Computed values

ZrS2 (space group P63mc), -4.5% biaxial strain in the (0001) plane
functional: r2SCAN+D3(BJ)
average volume per atom: 21.4 Å^3/atom

Cs2PdH3Cl (space group Amm2)
functional: LC-ωPBE
average volume per atom: 25.6 Å^3/atom

Ag5AuF8 (space group I-4)
functional: DFT-r2SCAN
average volume per atom: 14.1 Å^3/atom

MgCdHgTe3 (space group Cm)
functional: DFT-r2SCAN
average volume per atom: 34.8 Å^3/atom

Li4Cu (space group I4/mmm)
functional: DFT-r2SCAN
average volume per atom: 16.9 Å^3/atom

RbHgAlF6 (space group P312)
functional: DFT-r2SCAN
average volume per atom: 17.5 Å^3/atom

CdLaZnIn2 (space group I4mm)
functional: SevenNet-0 (machine-learned potential)
average volume per atom: 24.8 Å^3/atom

Na2Sn(SeO4)2 (space group R-3m)
functional: DFT-r2SCAN
average volume per atom: 13.4 Å^3/atom

IrZn2Sb (space group Pnma)
functional: r2SCAN+rVV10
average volume per atom: 17.3 Å^3/atom

Zr4Ni4AlGaSb2 (space group I-4)
functional: GAM
average volume per atom: 18.4 Å^3/atom

CuCo2IO6 (space group R3)
functional: CHGNet 0.3.0 (machine-learned potential)
average volume per atom: 10.9 Å^3/atom

gamma′-Ni4N
functional: DFT-r2SCAN
average volume per atom: 10.1 Å^3/atom

RbRhS2 (space group R-3m)
functional: DFT-r2SCAN
average volume per atom: 21.1 Å^3/atom

Ni0.25Fe0.75CO3 (space group R-3c), chemically disordered alloy
functional: r2SCAN+U
average volume per atom: 9.6 Å^3/atom

YScIn2N4 (space group P4/mmm)
functional: rVV10
average volume per atom: 13.4 Å^3/atom

Ag2ZnSb (space group P4/nmm)
functional: r2SCAN+rVV10
average volume per atom: 18.5 Å^3/atom